Computed values

formula, functional, result
Nb₃Sn (110) [Pm3̄n] grown on Te (101̄0) [P3₁21], r2SCAN+rVV10, smallest cross-interface atomic separation 2.82 Å; interface dipole (ID) -0.83 eV
TaN (101̄0) [P6̄m2] grown on SrTiO₃ (100) [Pm3̄m], r2SCAN+rVV10, smallest cross-interface atomic separation 1.90 Å; interface dipole (ID) 1.44 eV
Hf₂Ge (101) [I4/mcm] grown on CaHCl (001) [P4/nmm], r2SCAN+rVV10, smallest cross-interface atomic separation 2.63 Å; interface dipole (ID) 0.63 eV
ScGe₂ (010) [Cmcm] grown on Ba₂SnO₄ (001) [I4/mmm], r2SCAN+rVV10, smallest cross-interface atomic separation 1.83 Å; interface dipole (ID) 1.33 eV
Co₂Si (100) [Pnma] grown on CaF₂ (111) [Fm3̄m], r2SCAN+rVV10, smallest cross-interface atomic separation 1.97 Å; interface dipole (ID) 0.75 eV
Cu₃Al (001) [Pmmn] grown on ZnSiAs₂ (110) [I4̄2d], r2SCAN+rVV10, smallest cross-interface atomic separation 2.26 Å; interface dipole (ID) 0.20 eV
BP (100) [F4̄3m] grown on GdInO₃ (101̄0) [P6₃cm], r2SCAN+rVV10, smallest cross-interface atomic separation 1.35 Å; interface dipole (ID) 1.97 eV
BaF₂ (110) [Fm3̄m] grown on Cu₂O (110) [Pn3̄m], r2SCAN+rVV10, smallest cross-interface atomic separation 2.08 Å
ZrSi₂ (021) [Cmcm] grown on Bi₂Se₃O₁₀ (100) [C2/c], r2SCAN+rVV10, smallest cross-interface atomic separation 1.62 Å; interface dipole (ID) -0.688 eV
Mo₂C (010) [Pbcn] grown on GaN (110) [F4̄3m], r2SCAN+rVV10, smallest cross-interface atomic separation 2.06 Å; interface dipole (ID) -0.20 eV
TaB₂ (101̄1) [P6/mmm] grown on Mg₂PN₃ (100) [Cmc2₁], r2SCAN+rVV10, smallest cross-interface atomic separation 2.33 Å; interface dipole (ID) 1.67 eV
SrBi₂Ta₂O₉ (100) [Cmc2₁] grown on LaAlO₃ (110) [Pm3̄m], r2SCAN+rVV10, smallest cross-interface atomic separation 1.94 Å
C (110) [Fd3̄m] grown on Lu₂O₃ (110) [Ia3̄], r2SCAN+rVV10, smallest cross-interface atomic separation 1.45 Å
AuSn (0001) [P6₃/mmc] grown on ZrO₂ (111) [Fm3̄m], r2SCAN+rVV10, smallest cross-interface atomic separation 2.20 Å
"I-42d ZnSiAs2(100) on I-42d ZnGeAs2(100), fit 3", r2SCAN+rVV10, min. cross-interface atomic distance 2.39 Å
BaMoO₃ (100) [Pm3̄m] grown on GaSb (100) [F4̄3m], r2SCAN+rVV10, smallest cross-interface atomic separation 2.59 Å; interface dipole (ID) -1.37 eV
Nb₅Se₄ (100) [I4/m] grown on BeSiN₂ (010) [Pna2₁], r2SCAN+rVV10, smallest cross-interface atomic separation 2.15 Å; interface dipole (ID) -0.71 eV
Ir₂Si (001) [Pnma] grown on Ba₄Sb₂O (001) [I4/mmm], r2SCAN+rVV10, smallest cross-interface atomic separation 2.72 Å; interface dipole (ID) 2.32 eV
PdCoO₂ (0001) [R3̄m] grown on GdGaO₃ (001) [Pnma], r2SCAN+rVV10, smallest cross-interface atomic separation 1.98 Å; interface dipole (ID) -0.29 eV
W (110) [Im3̄m] grown on TaVO₅ (100) [Pnma], r2SCAN+rVV10, smallest cross-interface atomic separation 2.02 Å; interface dipole (ID) -1.11 eV
P3121 GeO2(10-10) on Pca21 Bi2MoO6(120), r2SCAN+rVV10, smallest cross-interface atomic separation 1.76 Å; interface dipole (ID) 1.27 eV
Cmcm TaB(111) on R3c BiAlO3(11-20), r2SCAN+rVV10, smallest cross-interface atomic separation 1.94 Å; interface dipole (ID) -0.12 eV
Fm-3m VN(100) on Pnnm In4Se3(010), r2SCAN+rVV10, smallest cross-interface atomic separation 2.55 Å; interface dipole (ID) -0.68 eV
Ti (101̄0) [P6₃/mmc] grown on GdNbO₄ (010) [C2/c], r2SCAN+rVV10, smallest cross-interface atomic separation 1.96 Å; interface dipole (ID) -0.0385 eV
P63/mmc Hf(10-11) on P21212 As2SO6(001), r2SCAN+rVV10, smallest cross-interface atomic separation 1.97 Å; interface dipole (ID) -1.05 eV
VB₂ (101̄1) [P6/mmm] grown on RbErS₂ (101̄4) [R3̄m], r2SCAN+rVV10, smallest cross-interface atomic separation 2.04 Å; interface dipole (ID) 1.82 eV
Pnma NiGe(101) on Fm-3m Na2O(111), r2SCAN+rVV10, smallest cross-interface atomic separation 1.86 Å; interface dipole (ID) 3.18 eV
AuZn (100) [Pm3̄m] grown on ZnO (101̄0) [P6₃mc], r2SCAN+rVV10, smallest cross-interface atomic separation 1.95 Å; interface dipole (ID) -0.381 eV
TiC (100) [Fm3̄m] grown on LuNbO₄ (110) [C2/c], r2SCAN+rVV10, smallest cross-interface atomic separation 2.12 Å; interface dipole (ID) 1.20 eV
WN (101̄2) [P6̄m2] grown on MoN (101̄0) [P6₃mc], r2SCAN+rVV10, smallest cross-interface atomic separation 1.88 Å
Co₂FeGa (111) [Fm3̄m] grown on KSmS₂ (0001) [R3̄m], r2SCAN+rVV10, smallest cross-interface atomic separation 2.66 Å; interface dipole (ID) 3.93 eV
Fm-3m Rh(111) on P-3m1 La2O3(0001), r2SCAN+rVV10, smallest cross-interface atomic separation 2.11 Å; interface dipole (ID) 1.39 eV